{"compound": "Y5Pd2Bi", "space_group": "I4/mcm", "method": "r2SCAN+rVV10", "density [g/cm³]": 6.93, "energy above competing phases [meV/atom]": 1, "cohesive energy [eV/atom]": 4.90, "states at Fermi level [per eV per atom]": 0.69}
{"compound": "GeSi5N8", "space_group": "I-4", "system": "at 4 GPa", "method": "PBE0@PBE", "theoretical smallest direct gap [eV]": 6.222}
{"compound": "LiCaP", "space_group": "Pnma", "method": "LAK", "net moment [μB per atom]": 0.00}
{"compound": "RbLuHgSe3", "space_group": "Cmcm", "method": "r2SCAN+rVV10", "energy of formation [eV per atom]": -1.38}
{"compound": "YB2C", "space_group": "Pmma", "method": "r2SCAN meta-GGA", "density [g/cm³]": 4.54, "energy above competing phases [meV/atom]": 75, "cohesive energy [eV/atom]": 6.57, "states at Fermi level [per eV per atom]": 0.24}
{"compound": "φ-AgIn2", "space_group": "I4/mcm", "method": "r2SCAN meta-GGA", "resistivity at 300 K [μΩ cm]": 13.9}
{"compound": "Lu2PtSi", "space_group": "Fm-3m", "method": "r2SCAN, from the optical spectrum", "plasma energy of the free electrons [eV]": 5.28}
{"compound": "B2 CuZn", "system": "-1% biaxial strain parallel to (111)", "method": "r2SCAN meta-GGA", "density of states within about 0.2 eV of the Fermi level [states/eV per atom]": 0.231, "mean Fermi velocity [10⁵ m/s]": 13.47, "Drude plasma energy (mean over directions) [eV]": 9.953, "Drude plasma energy (in the basal plane) [eV]": 9.970, "Drude plasma energy (along c) [eV]": 9.919, "resistivity times mean free path, ρλ (mean over directions) [10⁻¹⁶ Ω m²]": 7.034}
{"compound": "SmAgSe2", "space_group": "P3m1", "system": "temperature: 300, carriers: holes, doping: 19", "method": "r2SCAN meta-GGA", "mobility of holes at 300 K by AMSET along the second-best axis [cm²/(V s)]": 35, "conductivity with 10¹⁹ holes per cm³ at 300 K by AMSET [S/cm]": 76, "holes' deformation potential [eV]": 1.8}
{"compound": "Mg in Al6Ga30N36", "method": "VASP (PBE+U)", "level above the valence edge [eV]": 0.3806, "log10 of the hole capture coefficient [cm³/s]": -4.55, "luminescence energy [eV]": 2.81, "radiative electron capture coefficient [10⁻¹³ cm³/s]": 0.707}
{"compound": "perovskite KNiF3", "space_group": "Pm-3m", "system": "start: HSE06", "method": "G0W0 from HSE06", "band gap by G0W0 from HSE06 [eV]": 8.85, "least direct gap within one spin by G0W0 from HSE06 [eV]": 8.87, "splitting of the conduction edge between the spins by G0W0 from HSE06 [eV]": 0.00, "splitting of the valence edge between the spins by G0W0 from HSE06 [eV]": 0.00, "expt.": "band gap 6.2 eV (cubic perovskite, approximate value)"}
{"compound": "Ti2MoWCN", "space_group": "Imm2", "system": "+0.5% biaxial strain parallel to (001)", "method": "DFT (PBE)", "theoretical band gap [eV]": 0.00}